DFT results

Ir2NiAu2 in R-3m, on the lattice of Ir2Cu2Ni
functional: PBEsol+DMFT
Sommerfeld coefficient γ: 11.155 mJ/(mol K²)

triclinic RhNi₃Ag₂ in No. 1
functional: PBEsol+DMFT
remark: doubtful: the cells may differ in a second way, such as a distortion that only some of them made, so their differences needn't come from the stated change
Sommerfeld coefficient γ: 52.086 mJ/(mol K²)

orthorhombic ordered MnGaAl₀.₅In₀.₅ in No. 38
functional: PBEsol+DMFT
Sommerfeld coefficient γ: 32.79 mJ/(mol K²)

trigonal WRhAl in No. 151
functional: PBEsol+DMFT
Sommerfeld coefficient γ: 3.921 mJ/(mol K²)

orthorhombic ReRh₂ in No. 71
functional: PBEsol+DMFT
Sommerfeld coefficient γ: 5.835 mJ/(mol K²)

rhombohedral In₂CoNiBi₂ in No. 160, cell parameters taken from In₂CoNiSb₂
functional: PBEsol+DMFT
Sommerfeld coefficient γ: 7.542 mJ/(mol K²)

tetragonal Nb₄W₅ in No. 139, uniaxially strained by +1.2% along [110]
functional: PBEsol+DMFT
Sommerfeld coefficient γ: 12.303 mJ/(mol K²)

orthorhombic TiNbAl₆ in No. 67, 8 GPa
functional: PBEsol+DMFT
Sommerfeld coefficient γ: 6.248 mJ/(mol K²)

tetragonal ordered W₀.₅Mo₂.₅Pt in No. 115
functional: PBEsol+DMFT
Sommerfeld coefficient γ: 10.904 mJ/(mol K²)

monoclinic WV₃Se₈ in No. 8
functional: PBEsol+DMFT
Sommerfeld coefficient γ: 41.70 mJ/(mol K²)

tetragonal PdNiGe in No. 129
functional: PBEsol+DMFT
Sommerfeld coefficient γ: 1.209 mJ/(mol K²)

rhombohedral PrCuO₃ in No. 167, shear strain of +3.38% between the [11-20] and [0001] directions
functional: PBEsol+DMFT
Sommerfeld coefficient γ: 3.975 mJ/(mol K²)

tetragonal TiHfSb in No. 107
functional: PBEsol+DMFT
Sommerfeld coefficient γ: 9.381 mJ/(mol K²)

orthorhombic Ta₂SnVS₈ in No. 25
functional: PBEsol+DMFT
Sommerfeld coefficient γ: 34.33 mJ/(mol K²)

Co3PdN in Pm-3m
functional: PBEsol+DMFT
Sommerfeld coefficient γ: 121.90 mJ/(mol K²)

monoclinic Nb₆C₂ON₃ in No. 8
functional: PBEsol+DMFT
Sommerfeld coefficient γ: 5.00 mJ/(mol K²)